Calculated properties

Task: estimate the r²SCAN+rVV10 result for AlAuTe2 (P-1).
Answer: aluminum electric field gradient (Vzz) 0.55 ×10²¹ V/m², aluminum electric field gradient (EFG) asymmetry parameter 0.78, Al quadrupolar coupling constant CQ (absolute value) 1.95 MHz and Al NQR frequency ν_NQR (highest line) 0.536 MHz